amorphous Si29.6Ti2.4Al1.7O66.4 / r2SCAN+rVV10 (remark: a learned potential made the glass) / electronic contribution to the dielectric constant: 2.29 / ε_s: 4.36